Simulation summary

According to r2SCAN, Sc3AgC [R-3c] has a cell volume V (hexagonal axes, Z = 6) of 546.9 Å³ and a volume per atom of 18.23 Å³. At the r2SCAN level, tetragonal Hf1 Ir1 Rh1 Sn1 [I-4m2, No. 119] shows a unit cell volume of 134.2 Å³, a number of formula units Z of 2 and a volume per atom of 16.78 Å³. At the PET-OMat-S (machine-learned potential) level, Ca2CuGe2 [C2/m] shows a volume of the unit cell (20 atoms) of 432.4 Å³. According to HSE06, ScGa2Zr3N6 [C2/m] has a volume of the conventional unit cell (24 atoms) of 270.5 Å³.